formula  symmetry  method  remark  result
Ti3Cu3Sb4  P63/mmc, hexagonal  r²SCAN+rVV10  -  volume of the unit cell (20 atoms) 384.6 Å³
Ag7BiO8  Fm-3m, cubic  r²SCAN  -  cell volume 836.5 Å³; number of formula units Z 4
KScHf2O6  P4/mmm  MACE-MPA-0+D3(BJ) (machine-learned potential)  -  unit cell volume 132.7 Å³; number of formula units Z 1; volume per atom 13.27 Å³
Hf5C4O  C2/m, monoclinic  r²SCAN  -  unit-cell volume (20 atoms) 247.6 Å³; volume per atom 12.38 Å³
Ga4NPAs2  Pmm2, orthorhombic  GFN1-xTB (tight binding)  -  unit cell volume 163.8 Å³; number of formula units Z 1; volume per atom 20.47 Å³
TlAuS2  Pmmm, orthorhombic  r²SCAN  -  cell volume V 102.9 Å³; number of atoms in the cell 4; volume per atom 25.72 Å³
FeNi3  P4/mmm, tetragonal  PBEsol  not the ground state  volume of the unit cell (Z = 1) 42.35 Å³
HfTi2C2N  I4mm, tetragonal  r²SCAN+SOC  -  cell volume V 129.2 Å³; number of formula units Z 2
RbAsSe3  Immm, orthorhombic  r²SCAN  -  unit cell volume (20 atoms) 658.6 Å³
InThMo2N5  P3, trigonal  r²SCAN  -  cell volume V (54 atoms) 734.4 Å³
In2AsSb  P3m1, trigonal  SevenNet-l3i5 (machine-learned potential)  -  unit-cell volume 132.0 Å³; number of atoms in the cell 4; volume per atom 33.01 Å³
Sr3PdO4  Pnma  r²SCAN+rVV10  -  volume of the unit cell 495.4 Å³; number of formula units Z 4
wurtzite AlSb  P63mc  PBEsol  -  unit cell volume (4 atoms) 116.5 Å³; volume per atom 29.12 Å³
NiPdHg2  P4/mmm  AM05  -  conventional cell volume (4 atoms) 63.47 Å³; volume per atom 15.87 Å³
Fe3CoNi12  Amm2  SevenNet-0 (machine-learned potential)  -  unit-cell volume (32 atoms) 351.5 Å³
AsS  C2/c  r²SCAN+D3(BJ)  -  volume of the conventional unit cell (32 atoms) 798.1 Å³
WTaNbMo3  Cmm2, orthorhombic  PET-MAD-S 1.6 (machine-learned potential)  -  unit cell volume 197.6 Å³; number of formula units Z 2
NbCu3  I4/mmm, tetragonal  PBEsol  -  conventional cell volume 103.6 Å³; number of atoms in the cell 8
TbRe2Fe10  Immm  PBE  -  cell volume V (26 atoms) 341.6 Å³
MoPt2-type VPt2  Immm  MS2  -  conventional cell volume (6 atoms) 85.68 Å³; volume per atom 14.28 Å³
CaLa2Ir  R3m, rhombohedral  PET-OMat-S (machine-learned potential)  -  unit cell volume (hexagonal axes) 448.9 Å³; number of atoms in the cell 12; volume per atom 37.41 Å³
SiC  P3m1  vdW-DF-cx  -  cell volume V (6 atoms) 64.26 Å³
C14 Laves phase HfMn2  -  PBE+D3  -  conventional cell volume 165.1 Å³; number of formula units Z 4
titanium dioxide  P6222, hexagonal  PBEsol  -  volume of the conventional unit cell (Z = 3) 176.7 Å³; volume per atom 19.63 Å³